{"compound": "YbCo4O8", "space_group": "C2/m", "method": "r²SCAN+U", "other spins edge below the valence band top [eV]": 0.02, "other spins edge above the conduction band bottom [eV]": 1.08}
{"compound": "lanthanum aluminum americium oxide (LaAl₃AmO₇)", "space_group": "#4", "method": "r²SCAN", "other spins edge below the valence band top [eV]": 4.67, "other spins edge above the conduction band bottom [eV]": 0.20}
{"compound": "KBePuSe3", "space_group": "P21/m", "method": "r²SCAN+rVV10", "other spins edge below the valence band top [eV]": 1.24, "other spins edge above the conduction band bottom [eV]": 1.14}
{"compound": "Bi₄B₄O₁₄", "space_group": "#2", "method": "r²SCAN", "other spins edge below the valence band top [eV]": 0.01, "other spins edge above the conduction band bottom [eV]": 2.13}
{"compound": "gadolinium silver chromium oxide (GdAg₂CrO₄)", "space_group": "#164", "method": "r²SCAN+U", "other spins edge below the valence band top [eV]": 0.24, "other spins edge above the conduction band bottom [eV]": 0.41}
{"compound": "NiRe₂O₈·4H₂O", "space_group": "#2", "method": "r²SCAN+U+rVV10", "other spins edge below the valence band top [eV]": 0.36, "other spins edge above the conduction band bottom [eV]": 0.16}